We ran HSE06 on Nb and found that its volume of the conventional unit cell (2 atoms) is 35.82 Å³. We ran r2SCAN on NpSe3 (P21/m) and found that its unit cell volume (8 atoms) is 226.6 Å³.